DFT results

At the r2SCAN+SOC level, holes in TlNdSe₂ (space group R3̄m) shows a Seebeck coefficient at room temperature and a carrier concentration of 1e+18 cm⁻³ of 332 μV K⁻¹, a Seebeck coefficient at room temperature and a carrier concentration of 1e+19 cm⁻³ of 151 μV K⁻¹ and a Seebeck coefficient at room temperature and a carrier concentration of 1e+20 cm⁻³ of 45 μV K⁻¹.
At the r2SCAN+SOC level, holes in PdPt₃Se₈ (space group R3̄m) (remark: The undoped crystal's own electrons and holes change the coefficient by 10 μV/K or more up to 10²⁰ per cm³ at 300 K, up to 10²⁰ at 600 K and up to 10²¹ at 900 K, and the second set's often at heavier doping and lower temperature too. Those values, of which some even have their sign reversed, hang on the overlap, and on giving electrons and holes the same relaxation time. r2SCAN can close a real gap. HSE06 gives these bands a gap of 0.06 eV) shows a Seebeck coefficient at room temperature and a carrier concentration of 1e+18 cm⁻³ of -22 μV K⁻¹, a Seebeck coefficient at room temperature and a carrier concentration of 1e+19 cm⁻³ of -18 μV K⁻¹, a Seebeck coefficient at room temperature and a carrier concentration of 1e+20 cm⁻³ of 19 μV K⁻¹ and a Seebeck coefficient at room temperature and a carrier concentration of 1e+21 cm⁻³ of 46 μV K⁻¹.
At the HSE06+SOC level, electrons in IrGeP (space group Pmn21) shows a Seebeck coefficient at room temperature and a carrier concentration of 1e+18 cm⁻³ of -478 μV K⁻¹, a Seebeck coefficient at room temperature and a carrier concentration of 1e+19 cm⁻³ of -286 μV K⁻¹, a Seebeck coefficient at room temperature and a carrier concentration of 1e+20 cm⁻³ of -135 μV K⁻¹ and a Seebeck coefficient at room temperature and a carrier concentration of 1e+21 cm⁻³ of -37 μV K⁻¹.
According to HSE06, holes in Zn4V2O9 (space group P21) has a Seebeck coefficient at room temperature and a carrier concentration of 1e+18 cm⁻³ of 679 μV K⁻¹, a Seebeck coefficient at room temperature and a carrier concentration of 1e+19 cm⁻³ of 481 μV K⁻¹, a Seebeck coefficient at room temperature and a carrier concentration of 1e+20 cm⁻³ of 284 μV K⁻¹ and a Seebeck coefficient at room temperature and a carrier concentration of 1e+21 cm⁻³ of 100 μV K⁻¹.
According to HSE06+SOC, holes in Pb2CdUO6 (space group P21/c) has a Seebeck coefficient at room temperature and a carrier concentration of 1e+18 cm⁻³ of 598 μV K⁻¹, a Seebeck coefficient at room temperature and a carrier concentration of 1e+19 cm⁻³ of 402 μV K⁻¹, a Seebeck coefficient at room temperature and a carrier concentration of 1e+20 cm⁻³ of 218 μV K⁻¹ and a Seebeck coefficient at room temperature and a carrier concentration of 1e+21 cm⁻³ of 84 μV K⁻¹.
At the HSE06+SOC level, holes in Ba₂ScGaO₅ (space group Imma) shows a Seebeck coefficient at room temperature and a carrier concentration of 1e+18 cm⁻³ of 627 μV K⁻¹, a Seebeck coefficient at room temperature and a carrier concentration of 1e+19 cm⁻³ of 429 μV K⁻¹, a Seebeck coefficient at room temperature and a carrier concentration of 1e+20 cm⁻³ of 239 μV K⁻¹ and a Seebeck coefficient at room temperature and a carrier concentration of 1e+21 cm⁻³ of 85 μV K⁻¹.
According to r2SCAN+SOC, holes in ZnH₄C₄O₄ (space group C2/c) (remark: The holes are so heavy that they may hop rather than move in bands, which the calculation assumes) has a Seebeck coefficient at room temperature and a carrier concentration of 1e+18 cm⁻³ of 807 μV K⁻¹, a Seebeck coefficient at room temperature and a carrier concentration of 1e+19 cm⁻³ of 609 μV K⁻¹, a Seebeck coefficient at room temperature and a carrier concentration of 1e+20 cm⁻³ of 411 μV K⁻¹ and a Seebeck coefficient at room temperature and a carrier concentration of 1e+21 cm⁻³ of 220 μV K⁻¹.
According to r2SCAN+SOC, electrons in KBrF6 (space group R-3m) (remark: The electrons are so heavy that they may hop rather than move in bands, which the calculation assumes) has a Seebeck coefficient at room temperature and a carrier concentration of 1e+18 cm⁻³ of -760 μV K⁻¹, a Seebeck coefficient at room temperature and a carrier concentration of 1e+19 cm⁻³ of -561 μV K⁻¹, a Seebeck coefficient at room temperature and a carrier concentration of 1e+20 cm⁻³ of -365 μV K⁻¹ and a Seebeck coefficient at room temperature and a carrier concentration of 1e+21 cm⁻³ of -178 μV K⁻¹.